Calculated properties

Task: estimate the r²SCAN+rVV10 with HSE06 band edges result for the S vacancy (V_S) in ordered HgSe0.25S0.75 [Pmn21] (Wyckoff site 4b, x = 0.25, y = 0.33, z = 0.11, growth conditions minimizing the defect formation energy) (remark: further charges may be stable).
Answer: formation energy (EF = Eg/2) 0.05 eV

Q: What does r²SCAN with HSE06 band edges give for the Ag vacancy (V_Ag) in Ag2GeHgS4 [I-42m] (at the chemical potential limit most favorable to the defect) (remark: further charges may be stable)?
A: The formation energy at the VBM for charge state +1 is 0.79 eV and the formation energy at the VBM for charge state -1 is 1.00 eV.

Q: What does DFT-HSE06 give for Ba6SSe3Te2 [C2/m]?
A: The cell volume per atom is 38.2 Å³/atom.

Q: What does DFT-r2SCAN give for B4Co4HfZr(103) surface [P4/mmm] (spin polarization neglected)?
A: The E_vac − EF is 4.31 eV.

Q: What does r²SCAN+rVV10 and r²SCAN give for Ag3NbS4 [P-43m]?
A: The average ħω_LO is 42 meV.

Task: estimate the r²SCAN+rVV10 result for B5MgNaTbZr2 [P-3].
Answer: elongation of the equilibrium morphology 1, flatness of the crystal's equilibrium form 6.89, relative area of the most exposed facet family in the Wulff construction 79 %, area-weighted mean surface energy from the Wulff construction 0.61 J/m2, ΔEf (5 nm particle) -0.590 eV per atom and Wadell sphericity of the Wulff polyhedron 0.52

Q: What does DFT-HSE06 give for Cd6Se5Te [P-3m1]?
A: The calculated energy band gap is 0.00 eV.

Task: estimate the DFT-r2SCAN result for AgScSe3Sr [Pnma].
Answer: me* (DOS) 2.0 m₀, 300 K effective density of conduction-band states NC 6.9e+19 cm^-3, spacing of the two lowest CBs 0.00 eV, hole eff. mass 0.64 m₀, valence-band density-of-states effective mass 0.80 m₀ and effective density of states in the valence band at 300 K 1.8e+19 cm^-3

Task: estimate the r²SCAN+rVV10 result for Ba2AlSbSe5 [Cmc21].
Answer: calculated spin-orbit-corrected direct band-gap energy 1.79 eV

Task: estimate the DFT-r2SCAN result for CaCu5-type Ni5Th.
Answer: shear modulus μ 71 GPa and E 187 GPa

Q: What does r²SCAN+SOC give for HfRh9V2 [P-3m1] ((0001) biaxial strain, ε = +1.6%)?
A: The electronic DOS in a window of about ±0.4 eV centered on the Fermi energy is 0.716 states/eV per atom.

Task: estimate the DFT-HSE06 result for cubic MoNa2O4.
Answer: calculated Eg^dir 6.00 eV
When MoNa2O4 (Fd-3m) is measured, the optical gap is 4.57 eV (absorption edge from [F(R)hv]^2 plot, UV-Vis diffuse reflectance).

Q: What does DFT-HSE06 give for Na2PdO3 [C2/m]?
A: The calculated Eg^dir is 2.97 eV and the calculated Eg (with SOC) is 2.75 eV.

Q: What does DFT-r2SCAN give for GaIn2Ir2 [Immm]?
A: The cell volume per atom is 17.9 Å³/atom.

Task: estimate the r²SCAN+U result for CuGe2Nd2O8 [Cm].
Answer: number of 5d electrons per neodymium atom in filled states 1.1, normalized first moment of the occupied Nd 5d projected density of states about the VBM -2.94 eV, number of 3d electrons per copper atom in filled states 9.2, normalized first moment of the occupied Cu 3d projected density of states about the VBM -3.23 eV, number of 4s electrons per germanium atom in filled states 0.6 and normalized first moment of the occupied Ge 4s projected density of states about the VBM -7.20 eV

Q: What does r²SCAN+rVV10 give for Ba3Bi4Zn2 [C2/m]?
A: The interband ε2 at 3 eV is 14 and the interband ε2 at 5 eV is 6.9.

Q: What does CHGNet 0.3.0 (machine-learned potential) give for NbO4Y [P2/c] (+1.2% uniaxial strain parallel to [100])?
A: The minimum optical phonon frequency ω_min at the Γ point (imaginary modes negative) is 104.8 cm⁻¹.

Q: What does r²SCAN + SOC give for SrZn2As2 [P-3m1] (remark: The undoped crystal's own electrons and holes change the coefficient by 10 μV/K or more up to 10¹⁹ per cm³ at 900 K, and the second set's often at heavier doping and lower temperature too. Those values hang on the gap, and on giving electrons and holes the same relaxation time. r2SCAN usually makes a gap too narrow. HSE06 gives these bands a gap of 1.05 eV)?
A: The thermoelectric power of the undoped crystal parallel to the a axis at 300 K is -522 μV K⁻¹, the thermoelectric power of the undoped crystal parallel to the a axis at 600 K is -352 μV K⁻¹, the thermoelectric power of the undoped crystal parallel to the a axis at 900 K is -271 μV K⁻¹, the Seebeck coefficient along c at zero doping and T = 300 K is 1161 μV K⁻¹, the Seebeck coefficient along c at zero doping and T = 600 K is 727 μV K⁻¹ and the Seebeck coefficient along c at zero doping and T = 900 K is 532 μV K⁻¹.

Q: What does DFT-HSE06 give for Ca2NO3P [Pnma]?
A: The calculated energy band gap is 5.48 eV.

Task: estimate the r²SCAN+rVV10 shifted to the HSE06 gap result for AgBr2Cs2F2 [Cmce].
Answer: calculated blueshift of the absorption onset from the bandgap 0.12 eV, direct absorption edge (α = 10 μm⁻¹) 2.92 eV, absorption coefficient at 589 nm from direct transitions 1.2 per μm and ideal solar cell efficiency for a 0.5 μm thick absorber with direct absorption only 11.0 %

Q: What does DFT-PBEsol give for Al3As2InP2 [P3m1]?
A: The calculated energy band gap is 1.38 eV.

Q: What does DFT-PBEsol give for orthorhombic Bi2O5Si [Cmc21] (shear strain of +3.6% between the [001] and [010] directions) (remark: without LO-TO splitting)?
A: The highest Γ-point phonon frequency is 1010 cm⁻¹.

Q: What does r²SCAN with HSE06 band edges give for interstitial H in Na3AgO2 [Ibam]?
A: The emission bandwidth at 300 K for hole capture by a center of charge 0 is 0.56 eV.

Task: estimate the r²SCAN+U result for CoSO4 [P3121].
Answer: θCW -6.4 K
Experimentally, CoSO4 (phase not stated) has a Curie-Weiss temperature of -29.9 K.

Q: What does DFT-r2SCAN give for IrLa2Sr [R-3m]?
A: The net spin moment with SOC is 0.11 μB per formula unit.

Task: estimate the DFT-r2SCAN result for Ag4ScSn3Te8 [R-3m].
Answer: ρ 6.65 g cm⁻³, energy above the lowest-energy combination of other phases 15 meV per atom, crystal binding energy relative to isolated atoms 3.08 eV per atom and DOS at EF 0.24 per eV per atom

Task: estimate the r²SCAN+rVV10 with HSE06 band edges result for InN (11-20) on top of TlAsS2 (001).
Answer: valence band discontinuity ΔEv (positive if higher in InN) -0.54 eV and conduction band discontinuity ΔEc (positive if higher in InN) -2.02 eV

Q: What does DFT-r2SCAN give for N7Sr5W2 [P-1]?
A: The energy above the convex hull is 0.0 meV per atom, the crystal binding energy relative to isolated atoms is 5.33 eV per atom, the ρ is 5.94 g cm⁻³ and the energy of formation including the spin-orbit interaction is -1.153 eV per atom.

Task: estimate the DFT-HSE06 result for BaCuO7V2(100) surface [Pnma] (O termination above O and V, from the bulk band edges).
Answer: surface EA 5.83 eV

Q: What does DFT-r2SCAN give for Al3AuCuNiZr3 [P-6]?
A: The avg. Im ε_inter for λ from 800 to 2500 nm is 42.

Q: What does DFT-HSE06 give for Ag2InGaSeTe3 [P1]?
A: The calculated direct band gap is 1.094 eV.

Q: What does r²SCAN+rVV10 give for the Zr-ended SrZrO3 (101)–Ta (110) interface?
A: The interface spacing is 2.21 Å.